Simulation summary

a-Zn0.48Sn0.28Si0.18In0.06O1.49 / r²SCAN with HSE06's shift (remark: a learned potential made the glass) / refractive index at a wavelength of 633 nm 1.931
amorphous In60Ga32Zn8 oxide / r²SCAN with HSE06's shift (remark: a learned potential made the glass) / refractive index at a wavelength of 633 nm 2.057
a-InGaZnOx (In:Ga:Zn = 72:23:5) / r²SCAN with HSE06's shift (remark: a learned potential made the glass) / refractive index at a wavelength of 633 nm 2.086
a-SnInOx (Sn:In = 56:44) / r²SCAN with HSE06's shift (remark: a learned potential made the glass) / refractive index at a wavelength of 633 nm 2.094
a-ZnInOx (Zn:In = 58:42) / r²SCAN with HSE06's shift (remark: a learned potential made the glass) / refractive index at a wavelength of 633 nm 2.174
a-SnInOx (Sn:In = 53:47) / r²SCAN with HSE06's shift (remark: a learned potential made the glass) / refractive index at a wavelength of 633 nm 2.108
amorphous Zn55Ga28Zr17 oxide / r²SCAN with HSE06's shift (remark: a learned potential made the glass) / refractive index at a wavelength of 633 nm 1.997